{"formula": "Al3 Co1 Ni2", "sg": "P-3m1", "xc": "r2SCAN", "magnetic moment [μB per formula unit]": 0.00}
{"formula": "Co1 Li2 Mn3 O8", "sg": "R-3m", "xc": "r2SCAN", "magnetic moment [μB per formula unit]": 8.00}
{"formula": "Sr3Fe2N4", "sg": "Pnna", "xc": "r2SCAN", "magnetic moment [μB per formula unit]": 0.00}
{"formula": "KIn(SeO3)2", "sg": "P-3", "xc": "r2SCAN", "magnetic moment [μB per formula unit]": 0.00}
{"formula": "bayerite (Al(OH)3)", "xc": "r2SCAN+D4", "magnetic moment [μB per formula unit]": 0.00}
{"formula": "Al3 Ga1 Sb4", "sg": "I-42m", "xc": "r2SCAN+rVV10", "magnetic moment [μB per formula unit]": 0.00}
{"formula": "Au3SbSe4", "sg": "P-1", "xc": "r2SCAN+rVV10", "magnetic moment [μB per formula unit]": 0.00}
{"formula": "Ce1 O7 P2", "sg": "P2_12_12_1", "xc": "r2SCAN+U", "magnetic moment [μB per formula unit]": 0.00}